DFT results

At the DFT (r2SCAN) level, CuS3SbSr (P21/m) shows a Sr-site Vzz of 1.92 ×10²¹ V/m², a (Vxx − Vyy)/Vzz at the Sr site of 0.92, a magnitude of e²qQ/h at the Sr site of 14.1 MHz, a highest NQR transition frequency for Sr of 2.19 MHz, a Cu-site Vzz of 1.55 ×10²¹ V/m² and a (Vxx − Vyy)/Vzz at the Cu site of 0.52.
At the DFT (r2SCAN) level, TlZr (P4/mmm) shows a Zr 4d orbital occupancy per atom of 3.1, a mean energy of the filled zirconium 4d states measured from the Fermi level of -1.53 eV, a Tl 6s orbital occupancy per atom of 1.2, a mean energy of the filled thallium 6s states measured from the Fermi level of -7.20 eV, a Tl 6p orbital occupancy per atom of 2.2 and a mean energy of the filled thallium 6p states measured from the Fermi level of -2.77 eV.
According to DFT (r2SCAN), Cs2CuNbTe4 (Fddd) (temperature: 300) has a largest eigenvalue of κ_lat (r2SCAN, phonon BTE, T = 300 K) of 0.75 W/mK, a direction-averaged phonon thermal conductivity of the isotopically pure crystal at room temperature from the Boltzmann transport equation with r2SCAN of 0.41 W/mK, a 4-phonon to total scattering rate ratio for heat-carrying modes (phonon BTE, r2SCAN, 300 K) of 17.7 %, a phonon mean free path at 50% cumulative lattice thermal conductivity at room temperature (BTE, r2SCAN) of 7.1 nm, a BTE-calculated LTC along the a axis at room temperature using r2SCAN of 0.75 W/mK and a lattice thermal conductivity along the b axis at room temperature (BTE, r2SCAN) of 0.30 W/mK.
According to the Boltzmann equation for a metal (on r²SCAN's electron-phonon coupling, with PBEsol's spin-orbit correction), S2Te2Y3 (C2/m) has an electron MFP at room temperature (r²SCAN, incl. SOC correction if any) of 8.7 nm, a resistivity due to phonon scattering at room temperature, calculated with the r2SCAN functional and any correction for spin-orbit interaction of 43.93 μΩ-cm, a 300 K resistivity of 8-nm-wide square nanowires from r2SCAN, corrected for spin-orbit interaction where applicable of 51.4 μΩ-cm, a r2SCAN Drude scattering time τ of electrons at room temperature, including any SOC correction of 13.6 fs, a ratio of the resistivity along the least conductive direction to that along the most conductive of 2.26 and an electrical resistivity due to phonon scattering at room temperature along the least resistive direction of 29.88 μΩ-cm.
At the optPBE-vdW level, NbZrAg (I4mm) shows an average volume per atom of 19.5 Å³/atom.
According to DFT (r2SCAN), AgO4Te (C2/c) has an electron effective mass of 1.60 m0.
According to DFT (r2SCAN), Cu3Sb4Sm3 (I-43d) has a magnitude of e²qQ/h at the Sb site of 227 MHz and a highest NQR transition frequency for Sb of 68.2 MHz.
At the r²SCAN+rVV10 shifted to the HSE06 gap level, AtBr2Rb (R-3m) shows a calculated onset–gap separation (E_onset − E_gap) of 0.49 eV, a direct absorption coefficient at 589 nm of 0.00 per μm and an ideal PCE at 0.5 μm absorber thickness (direct transitions only) of 2.6 %.
At the MACE-MPA-0 (machine-learned potential) level, Sn4PbMgSe6 (C2/m) shows a bulk modulus K of 39 GPa.
At the r²SCAN+rVV10 level, Bi7Sb3 (R3m) shows a Bi 6s orbital occupancy per atom of 1.9, a mean energy of the filled bismuth 6s states measured from the Fermi level of -10.94 eV, a Bi 6p orbital occupancy per atom of 3.1, a mean energy of the filled bismuth 6p states measured from the Fermi level of -2.77 eV, a Sb 5s orbital occupancy per atom of 1.8 and a mean energy of the filled antimony 5s states measured from the Fermi level of -9.17 eV.
At the hybrid DFT (HSE06) level, C8H6O4 (P-1) shows a calculated VBM–CBM gap of 3.60 eV.
At the DFT (r2SCAN) level, Rb3PtH5 (P4/mbm) shows a mean phonon frequency ⟨ω⟩ for Rb atoms of 66 cm-1, a mean phonon frequency ⟨ω⟩ for Pt atoms of 74 cm-1 and a mean phonon frequency ⟨ω⟩ for H atoms of 960 cm-1.
According to r²SCAN+rVV10, Bi3SbSe2Te4 (R-3m) has an elastic shear modulus of 19 GPa and an elastic modulus (E) of 47 GPa.
According to r²SCAN with HSE06 band edges, a K_Ba center in barium trimolybdate (BaMo3O10) (P21/c) (at the allowed chemical potentials that minimize its formation energy) (remark: further charges may be stable) has a formation energy at the VBM for charge state +3 of -2.68 eV, a formation energy at the VBM for charge state +1 of 0.29 eV and a formation energy at the VBM for charge state -1 of 2.80 eV.
According to hybrid DFT (HSE06), CHfSnTi (P-3m1) has a calculated VBM–CBM gap of 0.00 eV.
According to r²SCAN+rVV10 with HSE06 band edges, the CuInSe2 (110) [I-42d]/BaTiO3 (100) [P4mm] interface, fit 2 has a valence band lineup (CuInSe2 measured from BaTiO3) of 2.57 eV and a conduction band lineup (CuInSe2 measured from BaTiO3) of 0.0282 eV.